Computed values

Within r2SCAN, KIrS2 (R-3m) is found to have a unit cell volume (hexagonal axes) of 239.5 Å³, a number of atoms in the cell of 12 and a volume per atom of 19.96 Å³.